First-principles data

Al2Tl4Ca3 (#12) / MACE-MPA-0 (machine-learned potential) / conventional cell volume 482.2 Å³ / number of atoms in the cell 18